Simulation summary

[r²SCAN] AgAu₂BaZn (I4̄m2): ΔE_hull = 69 meV atom⁻¹, cohesive energy (E_coh) = 3.10 eV/atom, Fermi-level density of states = 0.46 per eV per atom, bare electronic specific heat coefficient γ = 5.40 mJ/(mol K²), calculated density = 9.86 g/cm³, energy of formation including the spin-orbit interaction = -0.458 eV/atom
[r²SCAN] Ba₄Cu₂O₇ (P2₁/c): lattice vibrational entropy at 50 K = 31 J/(mol K), lattice vibrational entropy at 100 K = 105 J/(mol K), lattice vibrational entropy at 200 K = 240 J/(mol K), lattice vibrational entropy at 298 K = 344 J/(mol K), lattice vibrational entropy at 600 K = 552 J/(mol K), lattice vibrational entropy at 1000 K = 714 J/(mol K)